crystal; space group; method; deformation potential constant E1 for electrons [eV]
orthorhombic Bi3LuSr3; Pnma; strained cells' levels (r2SCAN, without spin-orbit coupling); 2.6
GeSe2; I-42d; strained cells' levels (r2SCAN, without spin-orbit coupling); 0.7
monoclinic GaSbS4; P2/m; strained cells' levels (r2SCAN, without spin-orbit coupling); 1.3
orthorhombic CuLaBaTe3; Pnma; strained cells' levels (r2SCAN, without spin-orbit coupling); 1.7
WTeS; P-3m1; strained cells' levels (r2SCAN, without spin-orbit coupling); 2.0